Computed values

[PBE+rVV10L] tetragonal CdZrO2Br2 (P4mm, tetragonal): unit cell volume (Z = 1) = 117.7 Å³
[GGA-PBEsol] monoclinic Bi4PO4I (C2/m, monoclinic): cell volume = 385.3 Å³, number of atoms in the cell = 20, volume per atom = 19.26 Å³
[r²SCAN] Hf8MnCo2 (C2/m): unit cell volume (Z = 2) = 412.1 Å³, volume per atom = 18.73 Å³
[GGA-PBEsol] orthorhombic Ga5PSb4 (Imm2, orthorhombic): unit cell volume (20 atoms) = 532.9 Å³, volume per atom = 26.65 Å³
[r²SCAN+rVV10] hexagonal MgIn4Sn (P-6m2, hexagonal): volume of the unit cell (6 atoms) = 150.2 Å³
[GGA-PBEsol] tetragonal CaGe2Al2 (P4/nmm, tetragonal): cell volume = 207.8 Å³, number of formula units Z = 2
[HISS] Ba3Ta2TiO9 (P-3m1): unit cell volume = 198.3 Å³, number of formula units Z = 1
[MACE-MPA-0+D3(BJ) (machine-learned potential)] monoclinic Cd4ZnHg3Se4Te4 (Cm, monoclinic): unit cell volume = 1006 Å³, number of atoms in the cell = 32, volume per atom = 31.44 Å³
[MACE-MPA-0 (machine-learned potential)] In2AlAs3 (P-3m1): cell volume = 130.5 Å³, number of formula units Z = 1
[r²SCAN] perovskite LaInO3: volume of the conventional unit cell = 281.5 Å³, number of formula units Z = 4
[GGA-PBEsol] HfZrZnIn (I4/mmm): conventional cell volume = 308.1 Å³, number of formula units Z = 4, volume per atom = 19.25 Å³
[r²SCAN] Au2Ga2Sb (I4/mmm): unit-cell volume = 197.6 Å³, number of atoms in the cell = 10
[r²SCAN] Y23AgAl8O48 (P1): cell volume V (Z = 1) = 1043 Å³
[HSE] rhombohedral FrLuS2 (R-3m, rhombohedral): volume of the unit cell (hexagonal axes, 12 atoms) = 345.1 Å³
[r²SCAN] Sc2HfIn (P4/mmm): conventional cell volume (Z = 1) = 91.12 Å³
[GGA-PBE] cubic Mg7Ta (Fm-3m, cubic): unit cell volume (32 atoms) = 674.3 Å³, volume per atom = 21.07 Å³
[r²SCAN+rVV10] PtTe2 (P63mc): conventional cell volume = 158.6 Å³, number of formula units Z = 2, volume per atom = 26.43 Å³
[r²SCAN+U+rVV10] monoclinic V(BF4)2 (C2/m, monoclinic): conventional cell volume (22 atoms) = 252.1 Å³
[LDA] Mg3Cd4HgS8 (Pm): unit cell volume = 373.3 Å³, number of atoms in the cell = 16
[GGA-PBEsol] tetragonal Sr2SeH2 (I4/mmm, tetragonal): volume of the conventional unit cell (Z = 2) = 195.8 Å³, volume per atom = 19.58 Å³
[r²SCAN] rhombohedral Mg2GaNbO6 (R3, rhombohedral): conventional cell volume (hexagonal axes, 30 atoms) = 315.9 Å³
[r²SCAN] orthorhombic RbMgInTe2 (Cmme, orthorhombic): unit cell volume = 826.9 Å³, number of atoms in the cell = 20
[HSE06+D3(BJ)] CuO (Fm-3m): unit-cell volume = 71.40 Å³, number of atoms in the cell = 8
[MACE-MPA-0 (machine-learned potential)] rhombohedral TlBiSe2 (R-3m, rhombohedral): unit-cell volume (hexagonal axes) = 372.7 Å³, number of formula units Z = 3